r2SCAN run on Pr₂SiO₄CN₂ in P1̄ finished: formation enthalpy = -2.54 eV atom⁻¹